Simulation summary

[Stillinger-Weber (force field)] CdS (R3m): volume of the conventional unit cell (hexagonal axes) = 894.1 Å³, number of formula units Z = 18, volume per atom = 24.84 Å³
[PET-OMat-S (machine-learned potential)] Li4Ba2Cd4Si3Ge (Cm, #8): cell volume V = 637.5 Å³, number of atoms in the cell = 28
[DFT-PBE] InBi (F-43m, #216): unit cell volume (8 atoms) = 321.9 Å³
[DFT-PBE] Cd3ZnS2Se2 (P3m1, #156): volume of the unit cell (8 atoms) = 209.5 Å³